PdNiGe [P4/nmm, tetragonal] was studied in MS-PBEl, where its ΔEf equals -0.5 eV atom⁻¹. SrGe₂VO₆ [C2/c, monoclinic] was studied in HSEsol, where its ΔEf equals -2.3 eV atom⁻¹. La₂Pd₂Cu [Cmmm, orthorhombic] was studied in r2SCAN, where its ΔEf equals -0.6 eV atom⁻¹. Within r2SCAN, Ti₄VGa₃ [I4/mcm, tetragonal] is found to have a ΔEf of -0.5 eV atom⁻¹. CsAgP₂O₆ [P2₁/c, monoclinic] was studied in r2SCAN, where its ΔEf equals -2.1 eV atom⁻¹. Within vdW-DF-cx, SrGa₂S₄ [Fddd, orthorhombic] is found to have a ΔEf of -1.2 eV atom⁻¹. Within r2SCAN, Cs4CaMg2Br4Cl6 [Cmce] is found to have a ΔEf of -2.2 eV atom⁻¹. Pb₄SnS₅ [R3̄m, rhombohedral] was studied in vdW-DF-C09, where its ΔEf equals -0.7 eV atom⁻¹. Within HSE06, Ni5Al3 [Cmmm] (remark: doubtful: it includes the strain energy of another functional's geometry) is found to have a ΔEf of -0.6 eV atom⁻¹. RbTlMoBr₆ [P3̄1c, trigonal] was studied in r2SCAN+U+rVV10, where its ΔEf equals -1.0 eV atom⁻¹.